Computed values

Ti4MoCo intermetallic (Cmmm) was studied in r²SCAN, where its net moment equals 3.2 μB/formula unit.

Within PBE, spinel Fe2MnO4 (Fd-3m) (remark: not the ground state; doubtful) is found to have a total spin moment of 11.93 μB per formula unit.

ScNiPt4Ga2 intermetallic (P4/mmm) was studied in r²SCAN, where its total spin moment equals 0.37 μB/formula unit.

Within r2SCAN+U, Co6OF11 (P1) is found to have a total spin moment per formula unit of 1.00 μB.

sodium indium sulfide (NaInS2) (R-3m) was studied in HSE06, where its total spin moment equals 0.00 μB per formula unit.

Within r²SCAN, calcium actinium iridium oxide (CaAc2IrO6) (P21/c) is found to have a net magnetic moment of 1.0 μB/formula unit.

TaTe2 (C2/c) was studied in r2SCAN+D4, where its total magnetic moment per formula unit equals 0.00 μB.

Within r²SCAN, scandium gallium carbide (ScGaC) (Cmcm) is found to have a total magnetic moment of 0.00 μB per formula unit.

calcium zinc fluoride (CaZnF4) (I4/mcm) was studied in r²SCAN, where its total spin moment equals 0.00 μB/formula unit.

Ca2TeSe (P4/nmm) was studied in r2SCAN+rVV10, where its net moment m per formula unit equals 0.00 Bohr magnetons.

Within r2SCAN+rVV10, Zn6In5GaAs6Te6 (Pm) is found to have a magnetic moment of 0.00 μB/formula unit.

Within PW91, MnZn intermetallic (Pm-3m) (remark: not the ground state) is found to have a total spin moment of 0.00 μB/formula unit.

barium chromium tungsten oxide (Ba6Cr2W3O18) (R-3m) was studied in r²SCAN, where its net moment m per formula unit equals 0.00 Bohr magnetons.

Within r²SCAN, MgCN2 (Pnma) is found to have a magnetic moment of 0.00 μB per formula unit.

RbCaF3 (Pm-3m) was studied in r²SCAN, where its magnetic moment per formula unit equals 0.00 μB.

Within r²SCAN, Nb4WSiB2 (I4/mcm) is found to have a magnetic moment of 0.00 μB/formula unit.